* CdZn3O2Te2 [P-4m2]: DFT-PBE unit cell volume 164.7 Å³, number of formula units Z 1
* monoclinic KTlSO4 [P21/m, no. 11]: DFT (r2SCAN) unit cell volume 251.4 Å³, number of formula units Z 2
* hexagonal Ru2Ga2Ge6Te3 [P-6m2, no. 187]: DFT (r2SCAN) unit cell volume (Z = 1) 299.5 Å³
* monoclinic Y4Ta2Sn3C3 (yttrium tantalum tin carbide) [C2/c, no. 15]: DFT (r2SCAN) unit cell volume (48 atoms) 934.1 Å³
* tetragonal Sr2Lu2O5 (strontium lutetium oxide) [P4/mmm, no. 123]: WC unit cell volume 141.7 Å³, number of formula units Z 1
* tetragonal La3LuNa4O4 (lanthanum lutetium sodium oxide) [I4mm, no. 107]: DFT (r2SCAN) unit cell volume (Z = 2) 670.3 Å³, volume per atom 27.93 Å³
* HfVS4 [P-3m1]: DFT (LDA) unit cell volume (6 atoms) 108.1 Å³, volume per atom 18.02 Å³
* orthorhombic TlPO4 [Cmcm, no. 63]: DFT (r2SCAN) unit cell volume (Z = 4) 314.6 Å³
* TcAg2Zn [P-31m]: DFT (r2SCAN) unit cell volume 1123 Å³, number of atoms in the cell 72
* RuMn3S8 [R-3]: PET-OMat-S (machine-learned potential) unit cell volume (hexagonal axes, 36 atoms) 503.1 Å³, volume per atom 13.97 Å³
* hexagonal Li9Ge4 (lithium germanide) [P63/mmc, no. 194]: DFT-PBE unit cell volume (26 atoms) 412.3 Å³
* triclinic OsVF8 (osmium vanadium fluoride) [P-1, no. 2]: r2SCAN+U unit cell volume (10 atoms) 128.9 Å³
* triclinic CrMoO4 (chromium molybdenum oxide) [P1, no. 1]: r2SCAN+U unit cell volume 190.4 Å³, number of atoms in the cell 18, volume per atom 10.58 Å³
* monoclinic BaSc8Sn2Te8 (barium scandium tin telluride) [P2/m, no. 10]: DFT (r2SCAN) unit cell volume 557.8 Å³, number of atoms in the cell 19
* CdMg2ZnTe4 [Pmm2]: hybrid DFT (HSE06) unit cell volume 262.6 Å³, number of formula units Z 1
* orthorhombic NbPtSi2 (niobium platinum silicide) [Pmmm, no. 47]: PET-MAD-S 1.6 (machine-learned potential) unit cell volume (Z = 1) 58.06 Å³, volume per atom 14.52 Å³